DFT results

When zinc-blende InP (F-43m) is calculated with DFT-PBEsol, the unit-cell volume (8 atoms) is 202.3 Å³. We ran DFT-HSE06 on Cu2SnS2Te (Imm2, no. 44) and found that its unit-cell volume is 276.7 Å³, its number of formula units Z is 2 and its volume per atom is 23.06 Å³. When Cu3ScO6 (Cmmm, no. 65) is calculated with DFT-r2SCAN, the unit-cell volume (20 atoms) is 202.8 Å³. When LiCaAsO4 (Cmcm, no. 63) is calculated with DFT-r2SCAN, the unit-cell volume (Z = 4) is 352.8 Å³. When Si5C (P2/m) is calculated with Tersoff (force field), the unit-cell volume (12 atoms) is 193.6 Å³ and the volume per atom is 16.14 Å³. We ran DFT-r2SCAN on CaNdB12 (Fm-3m, no. 225) and found that its unit-cell volume (56 atoms) is 562.8 Å³ and its volume per atom is 10.05 Å³. When Sr2ZrLaO6 (Fm-3m, no. 225) is calculated with DFT (LDA), the unit-cell volume (40 atoms) is 630.5 Å³ and the volume per atom is 15.76 Å³. When RbCuO2 (Cmcm, no. 63) is calculated with DFT-r2SCAN, the unit-cell volume (16 atoms) is 310.8 Å³.